DFT results

hexagonal Rb$_2$Cd$_2$SbP [P$\bar{6}$m2] was studied in r²SCAN+rVV10, where its energy above the ground-state hull equals 60 meV atom⁻¹, its cohesive energy per atom equals 2.20 eV atom⁻¹, its density of states at the Fermi energy equals 0.02 per eV per atom, its Sommerfeld parameter γ from the bare DOS at E$_F$ equals 0.30 mJ/(mol K²), its crystal density equals 4.59 g cm⁻³ and its heat of formation with spin-orbit effects included equals -0.428 eV atom⁻¹. orthorhombic TiCo$_2$Pt [Cmmm] was studied in PBEsol+DMFT, where its γ equals 15.528 mJ/(mol K²). Within PBEsol+DMFT, hexagonal Sr$_3$MnN$_3$ [P6$_3$/m] (biaxially strained by -1% in the (0001) plane) is found to have a γ of 51.219 mJ/(mol K²). trigonal Ta$_2$MoSe$_4$Te$_2$ [P3m1] (-3.6% strain along the [11$\bar{2}$0] axis, no transverse cell relaxation) was studied in PBEsol+DMFT, where its γ equals 15.210 mJ/(mol K²). trigonal TiCr$_3$Al$_2$C$_2$ [P3m1] was studied in DFT (r2SCAN), where its energy above the ground-state hull equals 96 meV atom⁻¹, its cohesive energy per atom equals 4.98 eV atom⁻¹, its density of states at the Fermi energy equals 0.37 per eV per atom, its Sommerfeld parameter γ from the bare DOS at E$_F$ equals 7.04 mJ/(mol K²) and its crystal density equals 4.93 g cm⁻³. Within PBEsol+DMFT, trigonal TaWCo$_4$ [P$\bar{3}$m1] is found to have a γ of 28.992 mJ/(mol K²). monoclinic Ru$_2$RhPt$_6$ [C2/m] was studied in DFT (r2SCAN), where its energy above the ground-state hull equals 39 meV atom⁻¹, its cohesive energy per atom equals 5.78 eV atom⁻¹, its density of states at the Fermi energy equals 1.33 per eV per atom, its Sommerfeld parameter γ from the bare DOS at E$_F$ equals 28.26 mJ/(mol K²), its crystal density equals 18.47 g cm⁻³ and its heat of formation with spin-orbit effects included equals 0.011 eV atom⁻¹. Within DFT (r2SCAN), Sr3LaAu4 [Im-3m] is found to have an energy above the ground-state hull of 61 meV atom⁻¹, a cohesive energy per atom of 3.66 eV atom⁻¹, a density of states at the Fermi energy of 0.71 per eV per atom, a Sommerfeld parameter γ from the bare DOS at E$_F$ of 13.44 mJ/(mol K²), a crystal density of 9.09 g cm⁻³ and a heat of formation with spin-orbit effects included of -0.784 eV atom⁻¹.